{"formula": "WCr2Ga", "sg": "P4/mmm, #123", "xc": "DFT (r2SCAN)", "imaginary part of the interband dielectric function at 3 eV": 22, "imaginary part of the interband dielectric function at 5 eV": 15}
{"formula": "Al3PAsSb", "sg": "C222, #21", "case": "-1% uniaxial strain along [010]", "xc": "DFT (r2SCAN)", "energy relative to the unstrained structure [meV per atom]": 0.559, "longitudinal stress in uniaxial tension (+) or compression (−) [GPa]": -0.733}
{"formula": "GaSe on GaS", "xc": "r2SCAN+rVV10", "interlayer adhesion energy [meV/Å²]": 12.26, "interlayer distance d [Å]": 3.538, "interface dipole Δ [eV]": 0.023}
{"formula": "Gd2MoO6", "sg": "I4_1/acd, #142", "xc": "DFT (r2SCAN)", "pressure coefficient of the highest-frequency mode [cm-1/GPa]": 2.2, "mode Grüneisen parameter γ of the highest optical phonon": 0.29, "minimum mode Grüneisen parameter for frequencies at or above 50 cm-1": -1.0, "bulk modulus (K) [GPa]": 119}
{"formula": "Nb4B", "sg": "Pmmn, #59", "case": "compare: mixture", "xc": "BEEF-vdW against the same mixture relaxed again", "formation energy from competing phases (BEEF-vdW) [meV per atom]": 19}
{"formula": "CaGeSeO6", "sg": "P312, #149", "xc": "DFT (PBEsol)", "GH [GPa]": 64.12, "VRH Young's modulus [GPa]": 163.6, "elastic tensor component C11 [GPa]": 287.8, "elastic tensor component C12 [GPa]": 117.2, "elastic tensor component C13 [GPa]": 56.47}
{"formula": "ZnAl2SnN4", "sg": "I-42m", "xc": "DD-r2SCANH with spin-orbit coupling", "theoretical bandgap [eV]": 3.4}
{"formula": "PbP6N12H4", "sg": "Fmm2", "xc": "DFT (r2SCAN)", "Pb 6s orbital occupancy per atom": 2.0, "DOS-weighted average of E − E_VBM over occupied Pb 6s states [eV]": -5.66, "Pb 6p orbital occupancy per atom": 0.9, "DOS-weighted average of E − E_VBM over occupied Pb 6p states [eV]": -3.33, "P 3p orbital occupancy per atom": 1.5, "DOS-weighted average of E − E_VBM over occupied P 3p states [eV]": -7.29}